DFT results

At the PET-OMat-S (machine-learned potential) level, AsGaInP in Pmm2 shows a conventional cell volume of 100.3 Å³, a number of formula units Z of 1 and a volume per atom of 25.07 Å³. At the DFT-r2SCAN level, the manganese cobalt germanide Mn3Co4Ge in Im-3m shows a unit cell volume of 184.2 Å³, a number of atoms in the cell of 16 and a volume per atom of 11.51 Å³. According to DFT-PBEsol, Li9NP2 in R-3m has a unit cell volume (hexagonal axes, 36 atoms) of 585.7 Å³. At the DFT-HSE06 level, SrCuP in F-43m shows a conventional cell volume of 283.6 Å³, a number of atoms in the cell of 12 and a volume per atom of 23.63 Å³. According to PET-MAD-S 1.6 (machine-learned potential), Pd3Ga intermetallic in P63/mmc has a conventional cell volume (8 atoms) of 117.7 Å³. At the DFT-r2SCAN level, Mo10PbRe2S10Se6Th in P-1 shows a cell volume (30 atoms) of 586.2 Å³. According to DFT-r2SCAN, Ba2Zn2Al intermetallic in Immm has a unit-cell volume of 303.2 Å³ and a number of atoms in the cell of 10. According to DFT-r2SCAN, dhcp Al in P63/mmc has a unit cell volume of 63.88 Å³ and a number of atoms in the cell of 4. According to DFT-r2SCAN, Pt5Ni intermetallic in P4/mmm (remark: doubtful) has a unit-cell volume of 87.65 Å³, a number of formula units Z of 1 and a volume per atom of 14.61 Å³. At the SevenNet-0 (machine-learned potential) level, the strontium scandium ruthenium oxide Sr2ScRuO6 in P4/mmm shows a cell volume V of 131.8 Å³ and a number of formula units Z of 1. According to DFT-r2SCAN, AlCa2FO3 in P4/nmm has a volume of the conventional unit cell (14 atoms) of 162.7 Å³ and a volume per atom of 11.62 Å³. According to rev-vdW-DF2, F4Ga8O12Pb in C2/m has a unit cell volume of 581.0 Å³ and a number of atoms in the cell of 50. According to DFT-r2SCAN, CuPtPS2 in Cmc21 has a unit-cell volume (20 atoms) of 331.8 Å³. At the r2SCAN+rVV10 level, CaNi3 intermetallic in P63/mmc shows a unit cell volume (8 atoms) of 130.0 Å³. At the DFT-r2SCAN level, the thallium vanadium oxide Tl3V5O14 in P31m shows a cell volume (Z = 1) of 338.6 Å³. At the SevenNet-0 (machine-learned potential) level, HfZn3AlGa2 intermetallic in C2/m shows a cell volume V of 256.8 Å³ and a number of formula units Z of 2. At the DFT-r2SCAN level, Sc7Ti22TaW3N33 in Cm shows a cell volume (Z = 2) of 1311 Å³ and a volume per atom of 9.930 Å³. At the DFT-PBE level, C15 LuRh2 in Fd-3m shows a cell volume V of 417.6 Å³, a number of formula units Z of 8 and a volume per atom of 17.40 Å³. According to MACE-MPA-0 (machine-learned potential), SrO3 in Aea2 has a unit-cell volume of 236.7 Å³ and a number of formula units Z of 4. According to WC, rock-salt HfN in Fm-3m has a cell volume V of 91.82 Å³ and a number of formula units Z of 4. At the DFT-r2SCAN level, the zinc bismuth phosphide ZnBiP in I212121 shows a conventional cell volume (12 atoms) of 285.4 Å³. According to DFT-PBE, wurtzite aluminum antimonide has a unit cell volume (Z = 2) of 120.5 Å³ and a volume per atom of 30.14 Å³. According to r2SCAN+rVV10, the actinium gold arsenide Ac3Au3As4 in I-43d has a unit cell volume of 1010 Å³ and a number of atoms in the cell of 40. At the r2SCANh level, the magnesium mercury cadmium oxide MgHg15Cd16O32 in C2/m shows a cell volume V of 1932 Å³ and a number of formula units Z of 2.